DFT results

DFT-r2SCAN run on CuNiSi₂ in #115 finished: crystallographic density Dx = 5.64 g/cc, energy above the lowest-energy combination of other phases = 77 meV per atom, cohesive energy = 4.68 eV atom⁻¹, electronic density of states at the Fermi level N(EF) = 0.32 per eV per atom
DFT-r2SCAN run on N₆Ti₃W in #206 finished: crystallographic density Dx = 6.43 g/cc, cohesive energy = 6.31 eV atom⁻¹
DFT-r2SCAN run on MnPr₂Te₅Tl in #12 finished: crystallographic density Dx = 5.93 g/cc, energy above the lowest-energy combination of other phases = 102 meV per atom
DFT-r2SCAN run on CeCuGe in #194 finished: crystallographic density Dx = 7.22 g/cc
DFT-r2SCAN run on N₄Sc₂Ti₃ in #164 finished: crystallographic density Dx = 4.764 g/cc, mean distance to the closest neighbouring atom = 2.135 Å, lattice parameter a = 3.064 Å, c lattice constant = 12.41 Å, avg. 1NN shell distance (Ti site) = 2.112 Å
DFT-r2SCAN run on Sc2Zr3N4 in P-3m1 finished: crystallographic density Dx = 5.89 g/cc, energy above the lowest-energy combination of other phases = 36 meV per atom, cohesive energy = 6.77 eV atom⁻¹, electronic density of states at the Fermi level N(EF) = 0.22 per eV per atom
r²SCAN+U run on MnO₄S in #63 finished: crystallographic density Dx = 3.44 g/cc, energy above the lowest-energy combination of other phases = -130 meV per atom [observed: density = 3.46 g/cm³ (α, X-ray density, from lattice constants)]
DFT-r2SCAN run on La₄Pd₃Sn₄ in #146 finished: crystallographic density Dx = 7.60 g/cc, energy above the lowest-energy combination of other phases = 198 meV per atom, cohesive energy = 4.51 eV atom⁻¹, electronic density of states at the Fermi level N(EF) = 0.69 per eV per atom